Simulation summary

With PET-OMat-S (machine-learned potential), we obtain for the Ni-In compound Ni$_{3}$In [Pm$\bar{3}$m] a cell volume per atom of 13.0 Å3/atom.
With r²SCAN+U+rVV10, we obtain for lithium silver manganese iodide (LiAgMnI$_{4}$) [I$\bar{4}$] an electron effective mass m* of 1.00 m₀.
With DFT-r2SCAN, we obtain for monoclinic Li$_{2}$SnO$_{3}$ [C2/c] a first moment of the normalized lithium partial phonon density of states of 301 cm^-1, a first moment of the normalized tin partial phonon density of states of 215 cm^-1 and a first moment of the normalized oxygen partial phonon density of states of 425 cm^-1.
With DFT-HSE06, we obtain for barium zinc hafnium sulfide (Ba$_{2}$ZnHfS$_{5}$) [Cmc2$_{1}$] a calculated energy band gap of 1.92 eV.
Calculations on the Ca-Mg-Al compound CaMg$_{6}$Al [Amm2] with DFT-r2SCAN yield a density of electronic states at ε$_{F}$ of 0.45 per eV per atom.
Calculations on the Mo-Ni compound Mo$_{3}$Ni$_{2}$ [C2/m] with SevenNet-l3i5 (machine-learned potential) yield a lowest q = 0 optical phonon frequency ν$_{opt}$ (minus sign if imaginary) of 85.70 cm^-1.
Calculations on potassium copper magnesium fluoride (K$_{3}$Cu$_{2}$MgF$_{9}$) [Pmmm] with r²SCAN+U yield a number of 3p electrons per potassium atom in filled states of 6.0, an occupied K 3p band center relative to the valence band maximum of -11.11 eV, a number of 3d electrons per copper atom in filled states of 9.1, an occupied Cu 3d band center relative to the valence band maximum of -3.62 eV, a number of 2p electrons per fluorine atom in filled states of 5.8 and an occupied F 2p band center relative to the valence band maximum of -3.12 eV.
With r²SCAN shifted to the HSE06 gap, we obtain for Cu$_{4}$NiSi$_{2}$S$_{7}$ [P1] a static index of refraction (electronic only) of 2.88, an optical dielectric constant of 8.29, a RI at 589 nm of 3.49, a long-wavelength birefringence of 0.101, a Δn(589 nm) of 0.692 and a photon energy hν at the 1 per micron onset of direct absorption of 1.61 eV.
With DFT-HSE06, we obtain for SrGaSiH [P3m1] a calculated energy band gap of 0.96 eV.
With DFT-r2SCAN, we obtain for the Ta-Co compound TaCo$_{3}$ [R$\bar{3}$m] a density of electronic states at ε$_{F}$ of 0.75 per eV per atom.
With PET-OMAD-S (machine-learned potential), we obtain for the neutral Y self-interstitial ($\mathrm{Y_{i}}$) in yttrium indium nitride (YIn$_{3}$N$_{4}$) [Pm$\bar{3}$m] (32-atom cell, from the pure elements) an energy of formation of 2.63 eV.
Calculations on FrPO2N2H4 [P43212] with DFT-r2SCAN yield a number of 1s electrons per hydrogen atom in filled states of 0.5 and an occupied H 1s band center relative to the valence band maximum of -6.63 eV.
Calculations on B1 RbF with vdW-DF-cx yield a modulus of elasticity in shear (isotropic) of 14.3 GPa, a polycrystalline Young's modulus E of 36.3 GPa, an isotropic transverse contraction ratio of 0.270, a single-crystal elastic constant C11 of 58.1 GPa, a single-crystal elastic constant C12 of 10.4 GPa and a single-crystal elastic constant C13 of 10.4 GPa. Experimentally, it has a shear modulus of 13 GPa (rocksalt), a Young's modulus of 33.35 GPa (NaCl structure, polycrystal, 298 K, Voigt-Reuss-Hill average of single-crystal constants, from single-crystal elastic constants), a Poisson's ratio of 0.299 (rock salt, 295 K, Hill average of single-crystal constants, ultrasonic pulse), a C11 of 55.2 GPa (NaCl type, single crystal, 298 K) and a C12 of 12.5 GPa (rock salt, single crystal).
Calculations on SrNi4P2 [R-3m] with DFT-r2SCAN yield a heat of formation of -0.64 eV atom⁻¹.
Calculations on TaRhPtPd [I-4m2] with r²SCAN+SOC yield a calculated energy band gap of 0.00 eV.
With DFT (LDA), we obtain for ordered Bi$_{2}$Se$_{0.5}$S$_{0.5}$Te$_{2}$ [C2/m] (C2/m order with 100% unlike pairs) (remark: doubtful: it includes the strain energy of another functional's geometry) a heat of formation of -0.26 eV atom⁻¹.